Within VASP (PBE), a layer of AlSb on −1%-strained GaSb, starting with the cation plane (remark: positive if it keeps its carrier in the second material) is found to have a valence band offset of 0.365 eV and a conduction band offset of 0.606 eV.
a layer of AlInAs2 on −1%-strained GaInAs2, starting with the cation plane was studied in VASP (LAK) (remark: positive if it keeps its carrier in the second material), where its valence band offset equals 0.254 eV and its conduction band offset equals 0.635 eV.